Calculated properties

Crystal	Symmetry	Theory	Result	experimental value
Tl2CuPdCl6	I4/mmm	DFT (r2SCAN)	E_above_hull 17 meV per atom; cohesive energy 2.91 eV per atom; N(E_F) 0.14 per eV per atom; γ_bare 3.3 mJ/(mol K²); ρ 5.63 g cm⁻³; E_form (SOC) -0.876 eV per atom	-
MgRh4Zn3	R-3m	DFT (r2SCAN)	E_above_hull 1 meV per atom; cohesive energy 3.93 eV per atom; N(E_F) 0.50 per eV per atom; γ_bare 9.44 mJ/(mol K²); ρ 9.64 g cm⁻³	-
WMo2Cr	P4mm	DFT (r2SCAN)	E_above_hull 119 meV per atom; cohesive energy 5.56 eV per atom; N(E_F) 0.46 per eV per atom; γ_bare 4.40 mJ/(mol K²); ρ 12.07 g cm⁻³; E_form (SOC) 0.120 eV per atom	-
BaPdP	P213	DFT (r2SCAN)	E_above_hull 0.0 meV per atom; cohesive energy 4.28 eV per atom; N(E_F) 0.31 per eV per atom; γ_bare 2.16 mJ/(mol K²); ρ 6.35 g cm⁻³	-
NbVWRu	F-43m	DFT (r2SCAN)	E_above_hull 74 meV per atom; cohesive energy 6.52 eV per atom; N(E_F) 0.38 per eV per atom; γ_bare 3.60 mJ/(mol K²); ρ 11.79 g cm⁻³; E_form (SOC) -0.165 eV per atom	-
Sr2ZnGa4Al3	P-4m2	DFT (r2SCAN)	E_above_hull 31 meV per atom; cohesive energy 3.13 eV per atom; N(E_F) 0.20 per eV per atom; γ_bare 4.8 mJ/(mol K²); ρ 4.76 g cm⁻³	-
BaScAu	P4/nmm	DFT (r2SCAN)	E_above_hull 85 meV per atom; cohesive energy 3.72 eV per atom; N(E_F) 1.20 per eV per atom; γ_bare 8.52 mJ/(mol K²); ρ 6.95 g cm⁻³; E_form (SOC) -0.594 eV per atom	-
Ru2RhPt	P4mm	DFT (r2SCAN)	E_above_hull 26 meV per atom; cohesive energy 5.93 eV per atom; N(E_F) 1.07 per eV per atom; γ_bare 10.04 mJ/(mol K²); ρ 14.84 g cm⁻³; E_form (SOC) -0.003 eV per atom	-
ScMg3In4	I4/mmm	DFT (r2SCAN)	E_above_hull 34 meV per atom; cohesive energy 2.60 eV per atom; N(E_F) 0.42 per eV per atom; γ_bare 8.00 mJ/(mol K²); ρ 5.38 g cm⁻³	-
Zr4InSi	P4/mcc	DFT (r2SCAN)	E_above_hull 63 meV per atom; cohesive energy 5.50 eV per atom; N(E_F) 0.81 per eV per atom; γ_bare 11.40 mJ/(mol K²); ρ 6.64 g cm⁻³	-
CaMg3Ag	Cmmm	DFT (r2SCAN)	E_above_hull 12 meV per atom; cohesive energy 2.18 eV per atom; N(E_F) 0.46 per eV per atom; γ_bare 5.45 mJ/(mol K²); ρ 2.99 g cm⁻³	-
Ti2Ge	P63/mmc	DFT (r2SCAN)	E_above_hull 63 meV per atom; cohesive energy 5.02 eV per atom; N(E_F) 0.08 per eV per atom; γ_bare 0.60 mJ/(mol K²); ρ 5.96 g cm⁻³	-
Eu3UO7	P-1	DFT (r2SCAN)	E_above_hull 0.0 meV per atom; cohesive energy 6.31 eV per atom; N(E_F) 0.95 per eV per atom; γ_bare 24.6 mJ/(mol K²); ρ 8.04 g cm⁻³; E_form (SOC) -3.443 eV per atom	-
LaNiCuGaSn	P4/nmm	DFT (r2SCAN)	E_above_hull 8 meV per atom; cohesive energy 4.27 eV per atom; N(E_F) 0.49 per eV per atom; γ_bare 5.80 mJ/(mol K²); ρ 7.70 g cm⁻³; E_form (SOC) -0.559 eV per atom	-
Sc2Ir3Zn	P-3m1	DFT (r2SCAN)	E_above_hull 13 meV per atom; cohesive energy 5.99 eV per atom; N(E_F) 0.30 per eV per atom; γ_bare 4.26 mJ/(mol K²); ρ 13.09 g cm⁻³; E_form (SOC) -0.824 eV per atom	-
EuPdIn2	Cmcm	DFT (r2SCAN)	E_above_hull 0.0 meV per atom; cohesive energy 3.49 eV per atom; N(E_F) 0.59 per eV per atom; γ_bare 5.56 mJ/(mol K²); ρ 8.59 g cm⁻³	-
NiAu2Zn2	C2/m	DFT (r2SCAN)	E_above_hull 65 meV per atom; cohesive energy 3.03 eV per atom; N(E_F) 0.36 per eV per atom; γ_bare 4.30 mJ/(mol K²); ρ 13.3 g cm⁻³; E_form (SOC) -0.159 eV per atom	-
Sc2Co6B	I4/mmm	DFT (r2SCAN)	E_above_hull 113 meV per atom; cohesive energy 4.91 eV per atom; N(E_F) 0.42 per eV per atom; γ_bare 8.91 mJ/(mol K²); ρ 7.08 g cm⁻³	-
PaSe5	Cmcm	r²SCAN+rVV10	E_above_hull 115 meV per atom; cohesive energy 4.18 eV per atom; N(E_F) 0.10 per eV per atom; γ_bare 1.50 mJ/(mol K²); ρ 5.74 g cm⁻³; E_form (SOC) -0.801 eV per atom	-
BaMo6Te3S3	P-6	r²SCAN+rVV10	E_above_hull 24 meV per atom; cohesive energy 4.98 eV per atom; N(E_F) 0.013 per eV per atom; γ_bare 0.4 mJ/(mol K²); ρ 6.14 g cm⁻³; E_form (SOC) -0.749 eV per atom	-
Ti6RhIr	Cmmm	DFT (r2SCAN)	E_above_hull 49 meV per atom; cohesive energy 5.59 eV per atom; N(E_F) 0.57 per eV per atom; γ_bare 10.72 mJ/(mol K²); ρ 7.71 g cm⁻³; E_form (SOC) -0.509 eV per atom	-
Hf8RhCu3	P4/mmm	DFT (r2SCAN)	E_above_hull 3 meV per atom; cohesive energy 5.94 eV per atom; N(E_F) 0.46 per eV per atom; γ_bare 12.8 mJ/(mol K²); ρ 12.81 g cm⁻³; E_form (SOC) -0.276 eV per atom	-
La3Co4Ga4	I-43m	DFT (r2SCAN)	E_above_hull 81 meV per atom; cohesive energy 4.22 eV per atom; N(E_F) 0.61 per eV per atom; γ_bare 15.8 mJ/(mol K²); ρ 7.35 g cm⁻³	-
HfPt5	Cmmm	DFT (r2SCAN)	E_above_hull 12 meV per atom; cohesive energy 6.58 eV per atom; N(E_F) 0.64 per eV per atom; γ_bare 9.06 mJ/(mol K²); ρ 20.12 g cm⁻³; E_form (SOC) -0.760 eV per atom	-
IrIn5	Pmma	DFT (r2SCAN)	E_above_hull 16 meV per atom; cohesive energy 3.36 eV per atom; N(E_F) 0.33 per eV per atom; γ_bare 4.68 mJ/(mol K²); ρ 9.29 g cm⁻³; E_form (SOC) -0.174 eV per atom	-
CeCo3B2	P6/mmm	DFT (r2SCAN)	E_above_hull 0.0 meV per atom; cohesive energy 5.48 eV per atom; N(E_F) 0.42 per eV per atom; γ_bare 5.94 mJ/(mol K²); ρ 8.53 g cm⁻³	Sommerfeld coefficient 9.72 mJ/(mol K²) (specific heat)
YNi5Al7	Imm2	DFT (r2SCAN)	E_above_hull 60 meV per atom; cohesive energy 4.65 eV per atom; N(E_F) 0.32 per eV per atom; γ_bare 9.9 mJ/(mol K²); ρ 5.30 g cm⁻³	-
NiPdSb6	C2/m	r²SCAN+rVV10	E_above_hull 30 meV per atom; cohesive energy 3.45 eV per atom; N(E_F) 0.58 per eV per atom; γ_bare 10.96 mJ/(mol K²); ρ 7.39 g cm⁻³; E_form (SOC) -0.175 eV per atom	-
PdPt3Cu6	P21/m	DFT (r2SCAN)	E_above_hull 18 meV per atom; cohesive energy 4.59 eV per atom; N(E_F) 0.43 per eV per atom; γ_bare 10.2 mJ/(mol K²); ρ 13.63 g cm⁻³; E_form (SOC) -0.134 eV per atom	-
NpRh3Zn2	P-3m1	DFT (r2SCAN)	E_above_hull 0.0 meV per atom; cohesive energy 4.52 eV per atom; N(E_F) 0.48 per eV per atom; γ_bare 6.78 mJ/(mol K²); ρ 12.12 g cm⁻³; E_form (SOC) -0.589 eV per atom	-
Y7BiSe5	Cmcm	r²SCAN+rVV10	E_above_hull 1 meV per atom; cohesive energy 5.33 eV per atom; N(E_F) 0.50 per eV per atom; γ_bare 15.3 mJ/(mol K²); ρ 6.19 g cm⁻³; E_form (SOC) -1.745 eV per atom	-
WAl6Ge	Pm-3	DFT (r2SCAN)	E_above_hull 50 meV per atom; cohesive energy 4.26 eV per atom; N(E_F) 0.31 per eV per atom; γ_bare 5.84 mJ/(mol K²); ρ 5.57 g cm⁻³; E_form (SOC) -0.078 eV per atom	-